{"formula": "bulk Janus 3R-MoSSe", "xc": "r2SCAN+rVV10", "conventional cell volume (hexagonal axes) [Å³]": 173.6, "number of formula units Z": 3}
{"formula": "tetragonal BaO₂", "xc": "GGA-PBE", "unit-cell volume [Å³]": 101.8, "number of formula units Z": 2}
{"formula": "Au₂Sr₄N", "sg": "I4/mmm, no. 139", "xc": "GGA-PBEsol", "unit cell volume [Å³]": 399.6, "number of formula units Z": 2}
{"formula": "Ag", "sg": "Im-3m", "xc": "OFR2", "volume of the unit cell (2 atoms) [Å³]": 33.81}
{"formula": "ordered BaI₁.₅Br₀.₅", "sg": "P3̄m1, no. 164", "xc": "HSE", "volume of the conventional unit cell [Å³]": 244.5, "number of atoms in the cell": 6, "volume per atom [Å³]": 40.75}
{"formula": "AuSbSe", "sg": "Cm, no. 8", "xc": "r2SCAN+D4", "unit-cell volume (Z = 2) [Å³]": 141.4}
{"formula": "Ba₄PBiSe", "sg": "I4mm, no. 107", "xc": "r²SCAN", "cell volume [Å³]": 616.7, "number of formula units Z": 2, "volume per atom [Å³]": 44.05}
{"formula": "SnPbPSb", "sg": "R3m, no. 160", "xc": "PBE+D3(BJ)", "unit cell volume (hexagonal axes, Z = 3) [Å³]": 430.5}
{"formula": "BiMn₂Sr₂As₃", "sg": "Pm, no. 6", "xc": "r²SCAN", "unit-cell volume [Å³]": 200.6, "number of formula units Z": 1}
{"formula": "Sr2TiHfO6", "sg": "P4/mmm", "xc": "optB88-vdW", "unit-cell volume [Å³]": 131.8, "number of atoms in the cell": 10}
{"formula": "Al₂Pt₂Co₁₀WNb", "sg": "Imm2, no. 44", "xc": "r²SCAN", "cell volume V [Å³]": 393.3, "number of atoms in the cell": 32}
{"formula": "WO3", "sg": "Pm-3m", "xc": "GGA-PBE", "cell volume (4 atoms) [Å³]": 56.36}
{"formula": "Cu₁₈ScSr₁₇P₁₈", "sg": "P3̄m1, no. 164", "xc": "r²SCAN", "volume of the unit cell (54 atoms) [Å³]": 1100}
{"formula": "HfTi2S6", "sg": "P-31m", "xc": "rev-vdW-DF2", "unit cell volume (9 atoms) [Å³]": 178.7}
{"formula": "ordered Al₁.₅In₀.₅Se₅", "sg": "P1, no. 1", "xc": "PET-MAD-S 1.6+D3(BJ) (machine-learned potential)", "conventional cell volume [Å³]": 362.2, "number of atoms in the cell": 14}
{"formula": "FeInSe₂", "sg": "I4/mcm, no. 140", "xc": "MACE-MPA-0 (machine-learned potential)", "cell volume [Å³]": 384.5, "number of formula units Z": 4}